{"formula": "ZrGd₃O", "sg": "P-4m2, tetragonal", "xc": "HSEsol", "magnetic moment [μB/formula unit]": 0.00}
{"formula": "Fe₄TaHf₃", "sg": "P4/mmm, tetragonal", "xc": "PBEsol", "remark": "other calculations of this phase find no net moment", "magnetic moment [μB/formula unit]": 0.95}
{"formula": "Sr3LaZnRuO8", "sg": "Amm2", "xc": "r2SCAN+rVV10", "remark": "the magnetic order is undecided", "magnetic moment [μB/formula unit]": 0.00}
{"formula": "CuLa₂Si₃", "sg": "Fmmm, orthorhombic", "xc": "r2SCAN", "magnetic moment [μB/formula unit]": 0.00}
{"formula": "Nb₇O₁₂", "sg": "R-3, rhombohedral", "xc": "r2SCAN", "magnetic moment [μB/formula unit]": 1.00}
{"formula": "Pd₄Ca₃P₄", "sg": "Pmmm, orthorhombic", "xc": "r2SCAN", "magnetic moment [μB/formula unit]": 0.00}
{"formula": "Zn₂BeP₂", "sg": "P4₂/nmc, tetragonal", "xc": "r2SCAN", "magnetic moment [μB/formula unit]": 0.00}
{"formula": "Zn3FeScO6", "sg": "R3m", "xc": "r2SCAN+U", "magnetic moment [μB/formula unit]": 0.00}
{"formula": "Sn₂LiKTe₃", "sg": "P6₃mc, hexagonal", "xc": "HSEsol", "magnetic moment [μB/formula unit]": 0.00}
{"formula": "Mn₃CaGe", "sg": "Cm, monoclinic", "xc": "r2SCAN", "remark": "the magnetic order is undecided", "magnetic moment [μB/formula unit]": 0.00}
{"formula": "Y₂GeAs₃", "sg": "P-3m1, trigonal", "xc": "r2SCAN", "magnetic moment [μB/formula unit]": 0.00}
{"formula": "AlB2-type CrB₂", "xc": "LAK", "magnetic moment [μB/formula unit]": 2.1}